Calculated properties

Formula, Symmetry, Theory, Result
sodium manganese oxide (Na6MnO4), No. 186, r2SCAN+U, one-dimensional rms displacement of Na atoms at 298 K 0.125 Å; one-dimensional rms displacement of Mn atoms at 298 K 0.090 Å; one-dimensional rms displacement of O atoms at 298 K 0.111 Å
PrSbO4, P21/c, r2SCAN meta-GGA, one-dimensional rms displacement of Pr atoms at 298 K 0.072 Å; one-dimensional rms displacement of Sb atoms at 298 K 0.056 Å; one-dimensional rms displacement of O atoms at 298 K 0.084 Å